Calculated properties

1. SnGaIr (#139): r²SCAN conventional cell volume 232.8 Å³, number of atoms in the cell 12, volume per atom 19.40 Å³
2. NaAgFBr (R3m): PET-MAD-S 1.6 (machine-learned potential) volume of the conventional unit cell (hexagonal axes, 12 atoms) 231.5 Å³, volume per atom 19.30 Å³
3. RuInSn2 (Cmcm): r²SCAN conventional cell volume (Z = 4) 336.0 Å³
4. NiPt₂CoSi₄ (#6): MACE-MPA-0 (machine-learned potential) unit cell volume (8 atoms) 108.4 Å³, volume per atom 13.55 Å³